First-principles data

| Formula | Symmetry | Case | Theory | Remark | Result |
|---|---|---|---|---|---|
| CaGeSe2 | Pm | - | r2SCAN + spin-orbit coupling | The undoped crystal's own electrons and holes change the coefficient by 10 μV/K or more up to 10¹⁸ per cm³ at 900 K, and the second set's often at heavier doping and lower temperature too. Those values hang on the gap, and on giving electrons and holes the same relaxation time. r2SCAN usually makes a gap too narrow. HSE06 gives these bands a gap of 1.05 eV | undoped conductivity over relaxation time (best conducting, 600 K) 0.0012 ×10¹⁸ per Ω m s; undoped conductivity over relaxation time (best conducting, 900 K) 0.043 ×10¹⁸ per Ω m s; undoped conductivity over relaxation time (second, 600 K) 0.00093 ×10¹⁸ per Ω m s; undoped conductivity over relaxation time (second, 900 K) 0.032 ×10¹⁸ per Ω m s; undoped conductivity over relaxation time (third, 600 K) 0.00027 ×10¹⁸ per Ω m s; undoped conductivity over relaxation time (third, 900 K) 0.0091 ×10¹⁸ per Ω m s |
| Ba2CaBi2 | Ibam | - | r2SCAN+rVV10 shifted to the HSE06 gap | - | refractive index at long wavelengths 2.96; electronic permittivity 8.76; refractive index at 589 nm 3.86; birefringence at long wavelengths 0.121; birefringence at 589 nm 0.560; onset of direct absorption at 1 per μm 1.18 eV |
| Sc4In2O9 | P-3c1 | - | DD-r2SCANH with spin-orbit coupling | - | calculated band gap 6.38 eV |
| Mg3ZrCo8 | P3m1 | - | r2SCAN | - | mean Bader basin volume (Mg) 5.5 Å³; mean Bader basin volume (Zr) 14.3 Å³; mean Bader basin volume (Co) 16.2 Å³ |
| Sr2ZnP2 | Ibam | Sr on the Zn site, in the growth that favours it most | r2SCAN+rVV10 with HSE06 band edges | - | formation energy with Fermi level at valence band top (charge 0) 1.58 eV |
| Y3Ru | Pnma | - | r2SCAN | - | elastic constant (C44) 22.6 GPa; elastic constant (C55) 36.8 GPa; elastic constant (C66) 31.8 GPa |
| ScPd8Ga2 | C2/m | - | r2SCAN | - | states at the Fermi level per eV per atom of its element (Sc 3d) 0.44; states at the Fermi level per eV per atom of its element (Pd 4d) 0.24; states at the Fermi level per eV per atom of its element (Ga 4s) 0.11; states at the Fermi level per eV per atom of its element (Ga 4p) 0.36 |
| stannite-type Cu2MgSnS4 | - | Sn on the Mg site | r2SCAN with HSE06 band edges | further charges may be stable | emission width at 300 K (hole capture at charge 0) 0.29 eV |